DFT results

formula & system & theory & remark & defect's donor level by DD-RSH-CAM, below the conduction-band bottom [eV] \\
\hline
luzonite-type InGa3As4 & Ga self-interstitial & a hydrogen-like model (on r2SCAN+rVV10's band mass) & a hydrogen-like estimate & 0.00 \\